SrTeV2O8 (C2/m) was studied in PBEsol, where its cell volume equals 373.3 Å³ and its number of formula units Z equals 2.

Within PBEsol, In3Ga3P5Bi (Cm) is found to have a volume of the conventional unit cell of 585.4 Å³ and a number of atoms in the cell of 24.

Within PBEsol, BaCaMnO4 (Fmm2) (remark: doubtful: it relaxed to a cell whose proportions differ from the given one's by over 8%) is found to have a conventional cell volume (Z = 4) of 360.8 Å³ and a volume per atom of 12.89 Å³.

Within r2SCAN, Li3GaSiO5 (Pna2_1) is found to have a cell volume V (Z = 4) of 405.2 Å³.

VO2F (Cc) was studied in r2SCAN, where its volume of the unit cell (16 atoms) equals 197.0 Å³.

Within r2SCAN, Cs3PbF6 (P2_1/c) is found to have a conventional cell volume of 488.8 Å³, a number of formula units Z of 2 and a volume per atom of 24.44 Å³.

Within LDA, Lu2ScAlO6 (P-6m2) is found to have a conventional cell volume (10 atoms) of 116.5 Å³.

Within r2SCAN, Zr3Pd (Pm-3n) is found to have a cell volume V (8 atoms) of 163.9 Å³.